{"compound": "BiCo3Li2O8", "space_group": "R-3m", "method": "HSE06", "highest zone-centre vibrational wavenumber from HSE06, excluding the LO shift [1/cm]": 664, "integrated molar absorption coefficient of the strongest IR line at the HSE06 level [km/mol per formula unit]": 1315, "total IR intensity per unit volume (HSE06) [km/mol per Å³]": 47.43, "HSE06 intensity of the strongest IR band as a share of the total IR intensity [%]": 20}